Computed values

Calculations on Al substituting for Si (AlSi) in CeSiO4 in I41/amd, #141 with DD-RSH-CAM yield a charge-state transition level (+/0) referenced to the VBM of 0.76 eV, a donor ionization energy (+/0) of 4.68 eV, an acceptor ionization energy (0/-) of 1.43 eV and a charge-state transition level (0/-) under the CBM of 4.00 eV.
With r²SCAN, we obtain for TaNbMoCr in F-43m, #216 a Ta 5d partial density of states at the Fermi level per eV per Ta atom of 0.50, a Nb 4d partial density of states at the Fermi level per eV per Nb atom of 0.51, a Mo 4d partial density of states at the Fermi level per eV per Mo atom of 0.46 and a Cr 3d partial density of states at the Fermi level per eV per Cr atom of 1.08.
Calculations on Zr9VO20 in P1, #1 with r²SCAN+U yield a Curie transition temperature of 0.31 K, a magnetic transition temperature from mean-field theory (MFT) of 0.57 K, a Weiss constant θ of 0.57 K, a magnon bandwidth W of 0.50 meV, a spin-wave stiffness of 1.0 meV Å² and an exchange constant A of 0.00 pJ/m.
Calculations on Pt3Ni2CuAl6 in Cmmm, #65 with r²SCAN yield a mean atomic volume of 13.4 Å³/atom.